{"compound": "Ba2SnSbAs", "space_group": "P21/m", "method": "r²SCAN with spin–orbit coupling", "remark": "The undoped crystal's own electrons and holes change the coefficient by 10 μV/K or more up to 10¹⁹ per cm³ at 300 K, up to 10²⁰ at 600 K and up to 10²⁰ at 900 K, and the second set's often at heavier doping and lower temperature too. Those values, of which some even have their sign reversed, hang on the gap, and on giving electrons and holes the same relaxation time. r2SCAN usually makes a gap too narrow. HSE06 gives these bands a gap of 0.28 eV", "equilibrium electron-hole pair density of the undoped crystal at 300 K [cm⁻³]": 1.3e+18, "equilibrium electron-hole pair density of the undoped crystal at 600 K [cm⁻³]": 9.3e+18, "equilibrium electron-hole pair density of the undoped crystal at 900 K [cm⁻³]": 2.5e+19}
{"compound": "KNaCd2Sb2", "space_group": "P-3m1", "method": "DFT (r2SCAN)", "calculated bandgap energy [eV]": 0.2}
{"compound": "BaMnCrO6", "space_group": "P-1", "method": "r²SCAN+U", "formation enthalpy [eV atom⁻¹]": -2.2}
{"compound": "C12H21NO", "space_group": "P21", "method": "r²SCAN+rVV10", "elastic constant C11 [GPa]": 15.1, "elastic constant C12 [GPa]": 11.0, "elastic constant C13 [GPa]": 6.0, "elastic constant C22 [GPa]": 27.9, "elastic constant C23 [GPa]": 9.2, "elastic constant C33 [GPa]": 17.4}
{"compound": "BaLa3S4", "space_group": "P63/mmc", "method": "r²SCAN+rVV10", "wavelength at the reflectance minimum [nm]": 540, "reflectance R(λ_dip) [%]": 9}
{"compound": "LaMgAuP2", "space_group": "P3m1", "method": "HSE06 with spin–orbit coupling", "Seebeck coefficient α at 600 K without doping [μV K⁻¹]": 26, "Seebeck coefficient α at 900 K without doping [μV K⁻¹]": 36}
{"compound": "MgCoC", "space_group": "P3m1", "method": "DFT (r2SCAN)", "remark": "the magnetic order is undecided", "largest atomic magnetic moment [μ_B]": 1.91, "magnetic polarization J [T]": 0.46, "magnitude of the spin polarization at the Fermi level [%]": 37, "energy change from FM to the most stable non-FM ordering [meV per magnetic atom]": 0.0}
{"compound": "PdCu3 on O-terminated diamond(001)", "method": "r²SCAN with HSE06 band edges", "remark": "this method failed its lab check", "n-SBH [eV]": 3.29, "p-SBH [eV]": 2.00}
{"compound": "SrLaBi", "space_group": "I4/mmm", "method": "r²SCAN+rVV10", "mean net atomic charge of Sr from Bader analysis [e]": 1.34, "mean net atomic charge of La from Bader analysis [e]": 0.56, "mean net atomic charge of Bi from Bader analysis [e]": -1.90}
{"compound": "L12 TiPd3", "system": "biaxially strained by -1% in the (111) plane", "method": "DFT (r2SCAN)", "DOS within ~0.2 eV of E_F [states/eV per atom]": 0.482, "average electron speed at the Fermi level [10⁵ m/s]": 2.321, "strain energy E_s [meV per atom]": 3.974, "avg. in-plane stress (+ = tension) [GPa]": -4.231}
{"compound": "Zr5Zn4", "space_group": "P63/mcm", "method": "DFT (r2SCAN)", "mean atomic volume [Å^3/atom]": 19}
{"compound": "SrRhN", "space_group": "P42/mmc", "method": "DFT (r2SCAN)", "mean atomic volume [Å^3/atom]": 18}
{"compound": "Mg4TiN4", "space_group": "P-1", "system": "p-type conduction", "method": "r²SCAN with spin–orbit coupling", "Seebeck coefficient S at T = 600 K and doping concentration 1e+18 cm⁻³ [μV K⁻¹]": 779, "Seebeck coefficient S at T = 600 K and doping concentration 1e+19 cm⁻³ [μV K⁻¹]": 581, "Seebeck coefficient S at T = 600 K and doping concentration 1e+20 cm⁻³ [μV K⁻¹]": 383, "Seebeck coefficient S at T = 600 K and doping concentration 1e+21 cm⁻³ [μV K⁻¹]": 189}
{"compound": "Na2CoS2", "space_group": "Ibam", "method": "DFT (r2SCAN)", "site-averaged Co spin moment (incl. induced contributions) [μ_B]": 2.71}
{"compound": "LiUN2", "space_group": "I41/amd", "method": "DFT (r2SCAN)", "frequency of the highest phonon mode [cm^-1]": 718, "maximum ω_LO(Γ) [cm^-1]": 705, "average phonon wavenumber [cm^-1]": 316, "first-moment Debye temperature [K]": 605, "largest gap in the vibrational density of states (VDOS) [cm^-1]": 20, "zero-point energy (ZPE) [meV per atom]": 58.7}
{"compound": "VFe2AlB4 (103) surface", "space_group": "Pmmm", "method": "DFT (r2SCAN)", "surface formation energy [J/m2]": 2.3}